Calculated properties

We ran r²SCAN+rVV10 on La4SiAs2S (P2/m, monoclinic) and found that its ε_2 at 0.5 eV excluding the intraband (Drude) term is 24, its ε_2 at 0.75 eV excluding the intraband (Drude) term is 19, its ε_2 at 1 eV excluding the intraband (Drude) term is 12, its ε_2 at 1.25 eV excluding the intraband (Drude) term is 10, its ε_2 at 1.5 eV excluding the intraband (Drude) term is 9.1 and its ε_2 at 2 eV excluding the intraband (Drude) term is 7.8.
When LuOs2Si2 (I4/mmm) is calculated with r2SCAN, the ε_2 at 0.5 eV excluding the intraband (Drude) term is 47, the ε_2 at 0.75 eV excluding the intraband (Drude) term is 35, the ε_2 at 1 eV excluding the intraband (Drude) term is 26, the ε_2 at 1.25 eV excluding the intraband (Drude) term is 21, the ε_2 at 1.5 eV excluding the intraband (Drude) term is 13 and the ε_2 at 2 eV excluding the intraband (Drude) term is 6.6.
When Sr2MgAl3Ge4 (P-4m2, tetragonal) is calculated with r2SCAN, the ε_2 at 3 eV excluding the intraband (Drude) term is 21 and the ε_2 at 5 eV excluding the intraband (Drude) term is 5.9.
When Zr3Rh2Ag (P4/mmm, tetragonal) is calculated with r2SCAN, the ε_2 at 3 eV excluding the intraband (Drude) term is 9.0 and the ε_2 at 5 eV excluding the intraband (Drude) term is 9.6.
We ran r2SCAN on Pt3CuB (R-3m) and found that its ε_2 at 3 eV excluding the intraband (Drude) term is 12 and its ε_2 at 5 eV excluding the intraband (Drude) term is 6.4.
We ran r2SCAN on La2Ni2Zn15 (R-3m, rhombohedral) and found that its ε_2 at 0.5 eV excluding the intraband (Drude) term is 119, its ε_2 at 0.75 eV excluding the intraband (Drude) term is 76, its ε_2 at 1 eV excluding the intraband (Drude) term is 43, its ε_2 at 1.25 eV excluding the intraband (Drude) term is 34, its ε_2 at 1.5 eV excluding the intraband (Drude) term is 29 and its ε_2 at 2 eV excluding the intraband (Drude) term is 25.
When YNiGe2 (Immm) is calculated with r2SCAN, the ε_2 at 0.5 eV excluding the intraband (Drude) term is 44, the ε_2 at 0.75 eV excluding the intraband (Drude) term is 22, the ε_2 at 1 eV excluding the intraband (Drude) term is 22, the ε_2 at 1.25 eV excluding the intraband (Drude) term is 24, the ε_2 at 1.5 eV excluding the intraband (Drude) term is 23 and the ε_2 at 2 eV excluding the intraband (Drude) term is 19.
When Zr2GaTe (Cmcm, orthorhombic) is calculated with r²SCAN+rVV10, the ε_2 at 3 eV excluding the intraband (Drude) term is 12 and the ε_2 at 5 eV excluding the intraband (Drude) term is 9.1.
We ran r2SCAN on La2RuPt3Ga4 (P-4m2, tetragonal) and found that its ε_2 at 3 eV excluding the intraband (Drude) term is 9.1 and its ε_2 at 5 eV excluding the intraband (Drude) term is 7.0.
When L21 NdCu2In is calculated with r2SCAN, the ε_2 at 0.5 eV excluding the intraband (Drude) term is 31, the ε_2 at 0.75 eV excluding the intraband (Drude) term is 33, the ε_2 at 1 eV excluding the intraband (Drude) term is 25, the ε_2 at 1.25 eV excluding the intraband (Drude) term is 20, the ε_2 at 1.5 eV excluding the intraband (Drude) term is 17 and the ε_2 at 2 eV excluding the intraband (Drude) term is 21.
When Hf3Ti2Sn3 (P63/mcm, hexagonal) is calculated with r2SCAN, the ε_2 at 0.5 eV excluding the intraband (Drude) term is 45, the ε_2 at 0.75 eV excluding the intraband (Drude) term is 32, the ε_2 at 1 eV excluding the intraband (Drude) term is 21, the ε_2 at 1.25 eV excluding the intraband (Drude) term is 22, the ε_2 at 1.5 eV excluding the intraband (Drude) term is 21 and the ε_2 at 2 eV excluding the intraband (Drude) term is 26.
We ran r2SCAN on Zr5SbAs2 (I4/mcm, tetragonal) and found that its ε_2 at 0.5 eV excluding the intraband (Drude) term is 71, its ε_2 at 0.75 eV excluding the intraband (Drude) term is 47, its ε_2 at 1 eV excluding the intraband (Drude) term is 42, its ε_2 at 1.25 eV excluding the intraband (Drude) term is 30, its ε_2 at 1.5 eV excluding the intraband (Drude) term is 24 and its ε_2 at 2 eV excluding the intraband (Drude) term is 17.
When Ta3P (P42/n, tetragonal) is calculated with r2SCAN, the ε_2 at 3 eV excluding the intraband (Drude) term is 18 and the ε_2 at 5 eV excluding the intraband (Drude) term is 12.
We ran r²SCAN+rVV10 on La6SbP3S2 (C2/m) and found that its ε_2 at 3 eV excluding the intraband (Drude) term is 6.3 and its ε_2 at 5 eV excluding the intraband (Drude) term is 7.6.
When La2Pd3PtAl2 (P3m1, trigonal) is calculated with r2SCAN, the ε_2 at 3 eV excluding the intraband (Drude) term is 11 and the ε_2 at 5 eV excluding the intraband (Drude) term is 7.0.
We ran r2SCAN on PtAuSn2 (Pmmn) and found that its ε_2 at 0.5 eV excluding the intraband (Drude) term is 59, its ε_2 at 0.75 eV excluding the intraband (Drude) term is 45, its ε_2 at 1 eV excluding the intraband (Drude) term is 29, its ε_2 at 1.25 eV excluding the intraband (Drude) term is 27, its ε_2 at 1.5 eV excluding the intraband (Drude) term is 27 and its ε_2 at 2 eV excluding the intraband (Drude) term is 23.
When Ni5InSb (P4/mmm, tetragonal) is calculated with r2SCAN, the ε_2 at 3 eV excluding the intraband (Drude) term is 8.3 and the ε_2 at 5 eV excluding the intraband (Drude) term is 7.0.
We ran r2SCAN on HfNiCuAl (P-6m2) and found that its ε_2 at 0.5 eV excluding the intraband (Drude) term is 57, its ε_2 at 0.75 eV excluding the intraband (Drude) term is 51, its ε_2 at 1 eV excluding the intraband (Drude) term is 24, its ε_2 at 1.25 eV excluding the intraband (Drude) term is 13, its ε_2 at 1.5 eV excluding the intraband (Drude) term is 14 and its ε_2 at 2 eV excluding the intraband (Drude) term is 16.
We ran r2SCAN on CaBe2Ge2-type LaPt2Ge2 and found that its ε_2 at 0.5 eV excluding the intraband (Drude) term is 58, its ε_2 at 0.75 eV excluding the intraband (Drude) term is 45, its ε_2 at 1 eV excluding the intraband (Drude) term is 28, its ε_2 at 1.25 eV excluding the intraband (Drude) term is 24, its ε_2 at 1.5 eV excluding the intraband (Drude) term is 18 and its ε_2 at 2 eV excluding the intraband (Drude) term is 12.
We ran r2SCAN on Nb3Rh3Ir2 (Pmmm) and found that its ε_2 at 3 eV excluding the intraband (Drude) term is 29 and its ε_2 at 5 eV excluding the intraband (Drude) term is 12.
We ran r2SCAN on Ru6ZnP4 (P-6m2, hexagonal) and found that its ε_2 at 0.5 eV excluding the intraband (Drude) term is 49, its ε_2 at 0.75 eV excluding the intraband (Drude) term is 42, its ε_2 at 1 eV excluding the intraband (Drude) term is 35, its ε_2 at 1.25 eV excluding the intraband (Drude) term is 34, its ε_2 at 1.5 eV excluding the intraband (Drude) term is 29 and its ε_2 at 2 eV excluding the intraband (Drude) term is 26.
We ran r2SCAN on CaLaZn4 (F-43m) and found that its ε_2 at 3 eV excluding the intraband (Drude) term is 6.6 and its ε_2 at 5 eV excluding the intraband (Drude) term is 7.3.
When Y4AsP2S (P2/m, monoclinic) is calculated with r2SCAN, the ε_2 at 0.5 eV excluding the intraband (Drude) term is 3.1, the ε_2 at 0.75 eV excluding the intraband (Drude) term is 0.79, the ε_2 at 1 eV excluding the intraband (Drude) term is 0.40, the ε_2 at 1.25 eV excluding the intraband (Drude) term is 0.28, the ε_2 at 1.5 eV excluding the intraband (Drude) term is 0.88 and the ε_2 at 2 eV excluding the intraband (Drude) term is 4.7.
We ran r²SCAN+rVV10 on Sr2CuAs2 (C2/m, monoclinic) and found that its ε_2 at 3 eV excluding the intraband (Drude) term is 11 and its ε_2 at 5 eV excluding the intraband (Drude) term is 7.0.
When CuHTe (P-1, triclinic) is calculated with r²SCAN+rVV10, the ε_2 at 3 eV excluding the intraband (Drude) term is 2.5 and the ε_2 at 5 eV excluding the intraband (Drude) term is 11.
When VRuB (P-62m, hexagonal) is calculated with r2SCAN, the ε_2 at 3 eV excluding the intraband (Drude) term is 31 and the ε_2 at 5 eV excluding the intraband (Drude) term is 11.
When Na2Sr2Tl (I4/mmm) is calculated with r2SCAN, the ε_2 at 3 eV excluding the intraband (Drude) term is 3.0 and the ε_2 at 5 eV excluding the intraband (Drude) term is 2.0.
We ran r2SCAN on Sc3CoPd (Fmmm) and found that its ε_2 at 3 eV excluding the intraband (Drude) term is 14 and its ε_2 at 5 eV excluding the intraband (Drude) term is 7.8.
When Ni3AgSi6 (R-3m, rhombohedral) is calculated with r2SCAN, the ε_2 at 3 eV excluding the intraband (Drude) term is 16 and the ε_2 at 5 eV excluding the intraband (Drude) term is 9.7.
We ran r2SCAN on CuAuGe (P4/nmm, tetragonal) and found that its ε_2 at 3 eV excluding the intraband (Drude) term is 8.4 and its ε_2 at 5 eV excluding the intraband (Drude) term is 5.2.
We ran r2SCAN on LaNi2Si2 (P4/nmm) and found that its ε_2 at 0.5 eV excluding the intraband (Drude) term is 61, its ε_2 at 0.75 eV excluding the intraband (Drude) term is 40, its ε_2 at 1 eV excluding the intraband (Drude) term is 24, its ε_2 at 1.25 eV excluding the intraband (Drude) term is 19, its ε_2 at 1.5 eV excluding the intraband (Drude) term is 13 and its ε_2 at 2 eV excluding the intraband (Drude) term is 12.
We ran r2SCAN on Au2Ge2Bi (I4/mmm, tetragonal) and found that its ε_2 at 3 eV excluding the intraband (Drude) term is 11 and its ε_2 at 5 eV excluding the intraband (Drude) term is 5.7.